First-principles data

Cd2(SO4)(OH)2 (C2/c) by DFT (r2SCAN) -> root-mean-square displacement of sulfur atoms along a at 298 K 0.093 Å, root mean square displacement (RMSD) of S along the crystallographic b axis at 298 K 0.104 Å, √⟨u_c²⟩ of S at 298 K 0.106 Å, root-mean-square displacement of oxygen atoms along a at 298 K 0.124 Å, root mean square displacement (RMSD) of O along the crystallographic b axis at 298 K 0.134 Å, √⟨u_c²⟩ of O at 298 K 0.128 Å
rhombohedral LaAl(BO3)2 (#148) by DFT (r2SCAN) -> √⟨u_c²⟩ of La at 298 K 0.076 Å, rms thermal displacement of La atoms normal to the c axis at 298 K 0.097 Å, √⟨u_c²⟩ of Al at 298 K 0.076 Å, rms thermal displacement of Al atoms normal to the c axis at 298 K 0.066 Å, √⟨u_c²⟩ of B at 298 K 0.081 Å, rms thermal displacement of B atoms normal to the c axis at 298 K 0.071 Å
Al2TeSe2 (I41md) by r2SCAN+rVV10 -> √⟨u_c²⟩ of Al at 298 K 0.114 Å, rms thermal displacement of Al atoms normal to the c axis at 298 K 0.113 Å, √⟨u_c²⟩ of Te at 298 K 0.122 Å, rms thermal displacement of Te atoms normal to the c axis at 298 K 0.148 Å, √⟨u_c²⟩ of Se at 298 K 0.110 Å, rms thermal displacement of Se atoms normal to the c axis at 298 K 0.110 Å
monoclinic Y4OsBr4 (#15) by r2SCAN+rVV10 -> root-mean-square displacement of yttrium atoms along a at 298 K 0.092 Å, root mean square displacement (RMSD) of Y along the crystallographic b axis at 298 K 0.091 Å, √⟨u_c²⟩ of Y at 298 K 0.086 Å, root-mean-square displacement of osmium atoms along a at 298 K 0.079 Å, root mean square displacement (RMSD) of Os along the crystallographic b axis at 298 K 0.078 Å, √⟨u_c²⟩ of Os at 298 K 0.069 Å
BaSc2S4 (Cmcm) by DFT (r2SCAN) -> root-mean-square displacement of barium atoms along a at 298 K 0.079 Å, root mean square displacement (RMSD) of Ba along the crystallographic b axis at 298 K 0.103 Å, √⟨u_c²⟩ of Ba at 298 K 0.101 Å, root-mean-square displacement of scandium atoms along a at 298 K 0.092 Å, root mean square displacement (RMSD) of Sc along the crystallographic b axis at 298 K 0.089 Å, √⟨u_c²⟩ of Sc at 298 K 0.085 Å
Ag2HgGeTe3S (Cm) by r2SCAN+rVV10 -> root-mean-square displacement of sulfur atoms along a at 298 K 0.128 Å, root mean square displacement (RMSD) of S along the crystallographic b axis at 298 K 0.150 Å, √⟨u_c²⟩ of S at 298 K 0.138 Å
Cu2GeS3 (Cmc21) by DFT (r2SCAN) -> root-mean-square displacement of copper atoms along a at 298 K 0.119 Å, root mean square displacement (RMSD) of Cu along the crystallographic b axis at 298 K 0.119 Å, √⟨u_c²⟩ of Cu at 298 K 0.115 Å, root-mean-square displacement of germanium atoms along a at 298 K 0.085 Å, root mean square displacement (RMSD) of Ge along the crystallographic b axis at 298 K 0.086 Å, √⟨u_c²⟩ of Ge at 298 K 0.085 Å
tetragonal Mg6CdZnO8 (#123) by DFT (r2SCAN) -> √⟨u_c²⟩ of O at 298 K 0.071 Å, rms thermal displacement of O atoms normal to the c axis at 298 K 0.072 Å
triclinic MgZr(PO4)2·4H2O (#2) by DFT (r2SCAN) -> root-mean-square displacement of oxygen atoms along a at 298 K 0.114 Å, root mean square displacement (RMSD) of O along the crystallographic b axis at 298 K 0.115 Å, √⟨u_c²⟩ of O at 298 K 0.115 Å
monoclinic Na2Er2B2TeO10 (#14) by DFT (r2SCAN) -> root-mean-square displacement of boron atoms along a at 298 K 0.069 Å, root mean square displacement (RMSD) of B along the crystallographic b axis at 298 K 0.078 Å, √⟨u_c²⟩ of B at 298 K 0.079 Å, root-mean-square displacement of tellurium atoms along a at 298 K 0.066 Å, root mean square displacement (RMSD) of Te along the crystallographic b axis at 298 K 0.056 Å, √⟨u_c²⟩ of Te at 298 K 0.056 Å
Zr5CuSn3 (P63/mcm) by DFT (r2SCAN) -> √⟨u_c²⟩ of Zr at 298 K 0.080 Å, rms thermal displacement of Zr atoms normal to the c axis at 298 K 0.080 Å, √⟨u_c²⟩ of Cu at 298 K 0.161 Å, rms thermal displacement of Cu atoms normal to the c axis at 298 K 0.105 Å, √⟨u_c²⟩ of Sn at 298 K 0.083 Å, rms thermal displacement of Sn atoms normal to the c axis at 298 K 0.075 Å
orthorhombic SrLa2O4 (#62) by DFT (r2SCAN) -> root-mean-square displacement of oxygen atoms along a at 298 K 0.110 Å, root mean square displacement (RMSD) of O along the crystallographic b axis at 298 K 0.095 Å, √⟨u_c²⟩ of O at 298 K 0.102 Å